Ag₅Pd₃(221) surface [Cmmm] by learned potential, on a structure that it relaxed and DFT didn't -> MLIP adsorption energy of S (MLIP-relaxed structure, no DFT relaxation) -1.07 eV